Computed values

* YZn in Cmcm, No. 63: DFT-r2SCAN convex hull distance ΔE_hull 31 meV atom⁻¹, cohesive energy Ec 3.15 eV/atom, N(EF) 0.87 per eV per atom, bare Sommerfeld coefficient 4.08 mJ/(mol K²), mass per unit volume 5.46 g/cm³
* Ba2In in Pnma: DFT-r2SCAN convex hull distance ΔE_hull 10 meV atom⁻¹, cohesive energy Ec 2.59 eV/atom, N(EF) 1.28 per eV per atom, bare Sommerfeld coefficient 9.03 mJ/(mol K²), mass per unit volume 4.83 g/cm³